1. Sr2RuFeO6 (space group C2/m, no. 12), uniaxial [100] strain of +1%, laterally clamped: r2SCAN uniaxial stress, positive in tension 2.887 GPa